Computed values

Crystal & Space group & Case & Functional & Calculated band gap [eV] & lab value \\
\hline
trigonal S4SnTi & P3m1, #156 & +1% biaxial strain in the (0001) plane & GW (G0W0@PBE) & 1.27 & - \\
monoclinic GaSe & C2/m, #12 & - & DD-RSH-CAM with spin-orbit coupling & 1.78 & GaSe (ε, P-6m2): band gap = 1.97 eV (single crystal, indirect, optical absorption) \\
hexagonal O3TeTl2 & P6_3, #173 & - & HSE & 3.25 & - \\
defect chalcopyrite Al2CdTe4 & - & - & DD-r²SCANH with spin-orbit coupling & 2.65 & - \\
MnP-type CrP & - & +0.75% biaxial strain in the (001) plane & r²SCAN & 0.00 & - \\
orthorhombic CuKLa2S3Se & Cmcm, #63 & - & HSE & 2.18 & - \\
CaCN2 & R-3m & - & GGA-PBEsol & 3.54 & - \\
LiInSi2Se6 & Cc & - & HSE & 2.90 & - \\